First-principles data

When germanium(II) fluoride in P2_12_12_1 is calculated with HSE06+D3, the maximum phonon frequency ω_max at Γ (HSE06, no NAC) is 577 cm-1, the HSE06 Raman efficiency of the most intense line above 50 cm⁻¹ is 54.8 10⁻⁹ per cm and steradian, the strongest-peak-to-total Raman area ratio A_peak/A_total (HSE06) is 22 %, the HSE06 Raman efficiency summed over all non-longitudinal modes above 50 cm⁻¹ is 250.7 10⁻⁹ per cm and steradian and the position of the strongest Raman peak (HSE06) is 496 cm-1.